First-principles data

We ran r²SCAN+rVV10 on barium lanthanum neptunium sulfide (Ba2LaNpS6) (P2_1/c) and found that its ΔE_hull is 77 meV/atom, its cohesive energy is 5.36 eV per atom, its density is 4.89 g/cm^3 and its energy of formation including the spin-orbit interaction is -2.159 eV per atom.

When the (001) surface of Ca2MgSi2O7 (P-421m) (ending in half a plane of Ca over 2 O) is calculated with r2SCAN meta-GGA, the surface energy is 1.10 J m-2.

We ran r2SCAN meta-GGA on Ti2Pt2SnSi (P-4m2) (on the lattice of Ti2Pt2GeSi) and found that its calculated E_g is 1.06 eV.

When the point defect Ti_{V} in vanadium molybdenum boride (V2MoB6) (P6/mmm) (1 in 6) is calculated with HSEsol, the electronic DOS in a window of about ±0.4 eV centered on the Fermi energy is 0.288 states/eV per atom.

We ran r²SCAN with spin–orbit coupling on electrons in CaAl2Ge2 (P-3m1) (remark: The undoped crystal's own electrons and holes change the coefficient by 10 μV/K or more up to 10²⁰ per cm³ at 300 K, up to 10²⁰ at 600 K and up to 10²⁰ at 900 K, and the second set's often at heavier doping and lower temperature too. Those values hang on the overlap, and on giving electrons and holes the same relaxation time. r2SCAN can close a real gap. HSE06 gives these bands no gap) and found that its highest power factor normalised by the relaxation time at 300 K is 11 ×10¹⁰ W/(m K² s), its highest power factor normalised by the relaxation time at 600 K is 36 ×10¹⁰ W/(m K² s) and its highest power factor normalised by the relaxation time at 900 K is 66 ×10¹⁰ W/(m K² s).

When MoPt2Si3 (Pmc21) is calculated with r2SCAN meta-GGA, the density is 10.73 g/cm^3, the formation energy with respect to competing phases is -13 meV/atom, the cohesive energy is 5.81 eV per atom and the DOS at the Fermi level is 0.18 per eV per atom.

We ran r²SCAN with HSE06 band edges on the point defect Nb_{U} in uranium oxide (UO3) (Pm-3m) (remark: further charges may be stable; The perfect crystal gains by a distortion that a defect or a carrier set off in another calculation, so it is probably unstable at 0 K, and these numbers are for the undistorted form) and found that its no. of unpaired e⁻ (charge +2) is 1 and its no. of unpaired e⁻ (charge -1) is 0.00.

When p-type transport in HfNb(PO4)3 (R3c) is calculated with r²SCAN with spin–orbit coupling (remark: The holes are so heavy that they may hop rather than move in bands, which the calculation assumes), the Seebeck coefficient S at T = 900 K and doping concentration 1e+18 cm⁻³ is 836 μV/K, the Seebeck coefficient S at T = 900 K and doping concentration 1e+19 cm⁻³ is 637 μV/K, the Seebeck coefficient S at T = 900 K and doping concentration 1e+20 cm⁻³ is 439 μV/K and the Seebeck coefficient S at T = 900 K and doping concentration 1e+21 cm⁻³ is 240 μV/K.